When chalcopyrite silver aluminium telluride is calculated with PET-OMAD-S (machine-learned potential), the cell volume V (Z = 4) is 480.2 Å³.
When fluorite-type cobalt disilicide is calculated with r2SCANh, the cell volume V (12 atoms) is 148.4 Å³.
We ran DFT (PBEsol) on CaRhAs [#198] and found that its cell volume V is 254.0 Å³ and its number of atoms in the cell is 12.
We ran DFT (r2SCAN) on Ni$_2$In$_5$Sn [#115] and found that its cell volume V is 172.9 Å³ and its number of formula units Z is 1.
We ran DFT (PBEsol) on Ta$_3$TiSi$_8$ [#21] and found that its cell volume V (Z = 2) is 340.7 Å³.
We ran DFT (PBEsol) on cubic lanthanum aluminum oxide [#221] and found that its cell volume V (Z = 1) is 54.04 Å³.
We ran rev-vdW-DF2 on Pt$_2$S$_3$Te [#2] and found that its cell volume V is 244.5 Å³, its number of formula units Z is 2 and its volume per atom is 20.38 Å³.
When Ti$_2$SnO$_5$ [#62] is calculated with r2SCAN+rVV10, the cell volume V (Z = 4) is 371.5 Å³.
When C$_5$P$_4$ [#161] is calculated with PBEsol+D3(BJ), the cell volume V (hexagonal axes, 54 atoms) is 883.3 Å³ and the volume per atom is 16.36 Å³.
We ran PET-MAD-S 1.6 (machine-learned potential) on Mg$_4$AuCu [#97] and found that its cell volume V is 227.5 Å³ and its number of formula units Z is 2.
When Ag4Al3 [Immm] is calculated with HISS, the cell volume V (Z = 2) is 231.7 Å³.
When B$_2$Al$_2$NP$_3$ [#156] is calculated with LAK, the cell volume V (8 atoms) is 109.4 Å³ and the volume per atom is 13.68 Å³.
We ran BEEF-vdW on Ga5N2PSb2 [R3m] and found that its cell volume V (hexagonal axes, Z = 3) is 621.9 Å³ and its volume per atom is 20.73 Å³.
When Ba$_3$Pb$_2$TeO$_9$ [#2] is calculated with DFT (r2SCAN), the cell volume V (Z = 2) is 483.3 Å³ and the volume per atom is 16.11 Å³.
When ScAlCO [#166] is calculated with r2SCAN+rVV10, the cell volume V (hexagonal axes, Z = 6) is 277.2 Å³.
We ran SevenNet-l3i5 (machine-learned potential) on TlO$_4$I [#216] and found that its cell volume V is 586.2 Å³, its number of formula units Z is 4 and its volume per atom is 24.42 Å³.